Computed values

We ran DFT-PBEsol on Ta₂Mn₂Cr₃Ru (#47) (remark: doubtful) and found that its unit-cell volume (8 atoms) is 106.4 Å³ and its volume per atom is 13.30 Å³.
We ran DFT-PBEsol on Ce₃Sn (#221) and found that its unit cell volume (4 atoms) is 102.7 Å³.
We ran DFT (r2SCAN) on Zr₂HfS₆ (#164) and found that its unit-cell volume is 182.5 Å³ and its number of atoms in the cell is 9.
We ran AFQMC on RbCaH₃ (#221) and found that its unit cell volume (5 atoms) is 90.87 Å³ and its volume per atom is 18.17 Å³.
We ran MS2 on Ca₂LiGe (#216) and found that its conventional cell volume is 388.4 Å³, its number of atoms in the cell is 16 and its volume per atom is 24.28 Å³.
We ran DFT (r2SCAN) on Ba₂Au₅Zn₅ (#38) and found that its volume of the conventional unit cell is 507.1 Å³ and its number of atoms in the cell is 24.
We ran SOGGA on ordered AlSb₀.₅As₀.₅ (#166) and found that its unit-cell volume (hexagonal axes, 24 atoms) is 638.0 Å³.
When cubic diamond (C) is calculated with PBE+D4, the cell volume V (8 atoms) is 45.22 Å³ and the volume per atom is 5.652 Å³.
We ran DFT (r2SCAN) on CaHg₂O₂ (#36) and found that its volume of the unit cell is 376.2 Å³ and its number of atoms in the cell is 20.
When ThCu₂Ge₂ (#139) is calculated with PET-MAD-S 1.6 (machine-learned potential), the cell volume is 174.1 Å³ and the number of formula units Z is 2.
When MnSb₄ (#12) is calculated with PET-OMat-S (machine-learned potential), the unit-cell volume is 268.6 Å³, the number of atoms in the cell is 10 and the volume per atom is 26.86 Å³.
We ran DFT (r2SCAN) on Gd₂Si₂O₇ (#92) and found that its unit cell volume is 554.0 Å³ and its number of formula units Z is 4.